Calculated properties

LaCeRu2Sn2 [Cm, no. 8] by r²SCAN => mean interband ε2 from 800 to 2500 nm 29
YZrAl [P4/nmm, no. 129] by PBEsol => lowest optical phonon at the zone centre (negative if imaginary) 93.99 cm⁻¹, resistivity from phonons at 300 K (in the basal plane) 79.34 μΩ cm, resistivity from phonons at 300 K (along c) 95.02 μΩ cm, electron-phonon coupling constant λ 0.593, electrons' mean free path at 300 K 2.526 nm
Ta2Pd4Pt [C2/m] by r²SCAN => formation energy -0.52 eV/atom
ScPtIn2 [Cmcm, no. 63], (001) facet, film thickness 11.4 Å by PBEsol => density of states within about 0.2 eV of the Fermi level 0.587 states/eV per atom
Co4FePtNi12 [P-1, no. 2], uniaxial strain ∥ [100]: -2% by HSE06 => density of states within about 0.4 eV of the Fermi level 0.265 states/eV per atom, spin polarisation near the Fermi level -20.64 %, largest spin moment on one atom 3.333 μB
TiVIn2 [P4/mmm, no. 123] by r²SCAN => colour CIELAB (L*) 76, colour CIELAB (a*) -1, colour CIELAB (b*) 4, colour CIELAB (C*) 4
BaInP [Pnma, no. 62] by HSE06 => calculated least direct gap 0.70 eV
Pt2ScInTe5 [C2/m, no. 12], treated as non-magnetic by r²SCAN+rVV10 => formation energy -0.71 eV/atom
double perovskite NaCa2IO6 by r²SCAN => isochoric specific heat at 298 K 0.585 J/(g K)
HfZrZnGa [F222] by PET-OMat-S (machine-learned potential) => volume 18.4 Å³/atom
LaPd2Bi2 [P2_1/m, no. 11] by r²SCAN+rVV10 => states at the Fermi level 0.46 per eV per atom
crystalline TaAlN2 on amorphous HfSiO4 with 7 O/nm² between them by r²SCAN with HSE06 band edges (remark: a learned potential made the glass; doubtful) => hole barrier 4.338 eV